## La3 Os1 [Pnma]
DFT (r2SCAN) results
calculated electronic band gap: 0.00 eV

## Br1 Cl2 Ir1 [C2/m]
r2SCAN+rVV10 results
effective electron mass at 10° to the [101] direction: 1.1 m_e
effective electron mass at 9° to the [10−1] direction: 2.6 m_e
conduction-band effective mass along b: 2.9 m_e

## P4/mbm Ta3B2(100) on P42/mnm TiO2(110)
r2SCAN+rVV10 results
remark: this method failed a lab check: work of separation
work of separation (WoS): 2.74 J/m^2

## Au3 Ba2 In4 Rh1 [P-4m2]
DFT (r2SCAN) results
mean atomic volume: 25.6 Å^3/atom

## Rh2 Si1 [Pnma], Sn substitutional on Si, 1 of 8 replaced
DFT-PBEsol results
density of states N(E) averaged over approximately EF ± 0.4 eV: 0.666 states/eV per atom

## Ho1 Na2 Pm1 S4 [P2/m]
r2SCAN shifted to the HSE06 gap results
refractive index along c* at a wavelength of 589 nm: 2.24
nb(589 nm): 2.39
index of refraction along a at a wavelength of 589 nm: 2.39

## CaAgCrF6 [P-31c]
r2SCAN+U results
remark: has imaginary modes
most imaginary phonon frequency: -17 1/cm
upper limit of the phonon spectrum: 586 1/cm
highest zone-center longitudinal optical phonon frequency: 586 1/cm

## Sb4 Se3 [R-3m]
rev-vdW-DF2 results
ΔHf: -0.18 eV/atom

## Ba3 O6 Sc2 [I4/mmm], (101) face, outermost layer ScO, subsurface O, from the bulk band edges
DFT (r2SCAN) results
surface electron affinity (EA): 1.80 eV

## FrYbCoSe3 [Cmcm]
hybrid DFT (HSE06) results
calculated electronic band gap: 1.40 eV

## Cr2 Ge1 Mn1 N1 [Pmm2]
DFT (r2SCAN) results
ΔHf: -0.33 eV/atom

## Al2 B2 Mn1 [P4/mbm]
optB86b-vdW results
ΔHf: -0.17 eV/atom

## copper(III) fluoride, sheet
DFT-PBEsol results
IP: 9.27 eV

## SrCa2Pd [Pnma]
DFT (r2SCAN) results
g(EF): 0.53 per eV per atom

## As1 Ba3 Bi2 Na3 [P-62m]
r2SCAN shifted to the HSE06 gap + spin-orbit coupling results
refractive index in the long-wavelength limit: 3.11
ion-clamped dielectric constant: 9.66
n(589 nm): 3.63
zero-frequency electronic birefringence Δn(0): 0.055
birefringence at 589 nm: 0.304
direct absorption onset at α = 1 μm⁻¹: 0.96 eV

## AgZn on 6H-SiC(000-1)
DFT (r2SCAN) results
interfacial energy per unit area (γ_int): 1.70 J/m^2

## Hf1 Mg2 [I4/mmm]
DFT (r2SCAN) results
magnetic moment: 0.00 μB/atom

## Ir1 Sc3 Si2 Y3 [P-62m]
DFT (r2SCAN) results
orbital-resolved DOS at EF for Y 4d (eV⁻¹ per Y atom): 0.73
orbital-resolved DOS at EF for Sc 3d (eV⁻¹ per Sc atom): 0.87
orbital-resolved DOS at EF for Ir 5d (eV⁻¹ per Ir atom): 0.34
orbital-resolved DOS at EF for Si 3p (eV⁻¹ per Si atom): 0.14

## Fr6SnCl8 [R-3]
r2SCAN+rVV10 results
E above hull: 43 meV per atom
mass per unit volume: 4.88 g/cm^3
heat of formation with spin-orbit effects included: -2.032 eV/atom

## Ag2ZnAl3 [P4/mmm]
DFT (r2SCAN) results
color coordinate L*: 91
color coordinate a*: -1
CIE b*: 2
CIELAB chroma C*: 3

## Au2 Ge2 La1 Y1 [P3m1]
DFT (r2SCAN) results
maximum ρλ over the transport axes: 124 ×10⁻¹⁶ Ω m²

## Sb3S4 [P-3m1]
r2SCAN+rVV10 results
mass per unit volume: 4.72 g/cm^3
energy relative to competing phases: 77 meV per atom
atomization energy per atom: 3.18 eV/atom
DOS at the Fermi level: 0.02 per eV per atom

## Sr3CuTe2O9 [P-3m1]
DFT (r2SCAN) results
B0: 131 GPa

## BaY2ZnO5 [Pnma], at 300 K
DFT (r2SCAN) results
grain-interior phonon thermal conductivity parallel to a at 100 nm grain size: 2.3 W/mK
intragrain lattice thermal conductivity along b for a grain size of 100 nm: 3.1 W/mK
κL ∥ c (within one 100 nm grain): 2.2 W/mK

## S7 Tb5 [C2/m]
DFT (r2SCAN) results
orbital-resolved DOS at EF for Tb 5d (eV⁻¹ per Tb atom): 0.22
orbital-resolved DOS at EF for S 3p (eV⁻¹ per S atom): 0.021

## O6 Sc3 V1 [R-3]
r2SCAN+U results
F_vib including zero-point energy at 50 K: 69 meV per atom
F_vib including zero-point energy at 100 K: 68 meV per atom
F_vib including zero-point energy at 200 K: 62 meV per atom
F_vib including zero-point energy at 298 K: 49 meV per atom
F_vib including zero-point energy at 600 K: -28 meV per atom
F_vib including zero-point energy at 1000 K: -184 meV per atom

## Si1 Tc2 [I4/mmm], (110) face
DFT (r2SCAN) results
E_vac − EF: 4.59 eV

## As2 K2 Si1 [Ibam], H interstitial defect
the study of a defect in DD-RSH-CAM (on r2SCAN+rVV10's structures) results
defect acceptor ionization energy EA − EV from DD-RSH-CAM: 1.34 eV
min(ET − EV, EC − ET) for the deepest defect level in DD-RSH-CAM: 0.78 eV
DD-RSH-CAM donor level of Hi below the conduction band minimum: 0.78 eV

## In4 La3 Ni4 [Immm]
DFT (r2SCAN) results
reflectance dip wavelength: 670 nm
R_min at the reflectivity dip: 53 %

## Gd1 Nb1 O3 [Pca21]
hybrid DFT (HSE06) results
calculated electronic band gap: 2.21 eV

## Bi2 Hf1 O6 Pb1 [R3], with the lattice vectors of CaBi2HfO6
DFT-PBEsol results
second-order elastic constant C33: 64.33 GPa
second-order elastic constant C44: 34.55 GPa
VRH Poisson's ratio: 0.402

## Sr2CaP2 [Ibam], Ca vacancy
r2SCAN+rVV10 with HSE06 band edges results
remark: further charges may be stable
trap level Et − Ev (0/2-): 0.57 eV
trap depth Ec − Et (0/2-): 1.39 eV